Calculated properties

[r2SCAN] Ca2Fe3CoSi4 (C222) (remark: doubtful; another spin order may be lower): net moment = 5.10 μB/formula unit
[r2SCAN+rVV10] Ca16Mg7MoBi16 (P1, #1): net moment = 0.00 μB/formula unit
[PBEsol] LaNiRu (Imma, #74): total magnetic moment = 0.00 μB/formula unit
[r2SCAN] orthorhombic CrB: net moment = 0.00 μB per formula unit
[r2SCAN] TaV5Ru6 (Cmmm, #65): net moment per formula unit = 4.90 μB
[r2SCAN+rVV10] Ba4In2O (I41/amd, #141): net magnetic moment = 0.00 μB/formula unit
[r2SCAN] ReB (Cmcm, #63): total spin moment = 0.00 μB/formula unit
[PBE] BaSrSn (Pnma, #62): total spin moment = 0.00 μB/formula unit
[optB88-vdW] NiNb2O6 (Pbcn) (remark: in its own antiferromagnetic order): total magnetic moment = 0.00 μB/formula unit
[PBEsol] NbCrP (P-62m, #189): magnetic moment = 0.14 μB per formula unit
[r2SCAN+rVV10] C12H8Cl2CoN4S2 (P-1, #2): magnetic moment = 1.00 μB/formula unit
[r2SCAN+U] KCoO2 (R-3m, #166): total spin moment = 0.00 μB per formula unit
[HSE06] Mg2GeO4 (P4122, #91): magnetic moment = 0.00 μB per formula unit
[r2SCAN] IrGe4 (P3121, #152): net magnetic moment = 0.00 μB per formula unit
[r2SCAN+rVV10] Bi2In4Se9 (P21/m, #11): magnetic moment = 0.00 μB per formula unit
[PBEsol] Nb2FeZn3 (R-3m, #166): total magnetic moment = 0.00 μB per formula unit